Simulation summary

cadmium metastannate [R3c], 100% unlike-species pairs, R3 ordering by HISS (remark: doubtful: it includes the strain energy of another functional's geometry) => energy measured from that of the R-3 ordering with an unlike-pair fraction of 25% 17.27 meV per atom